Computed values

Compound, Symmetry, Functional, Binding energy of the lowest direct exciton [eV], Refractive index at 589 nm with excitons
SrN3Cl, P21/m, HSE06+BSE, 2.745, 1.945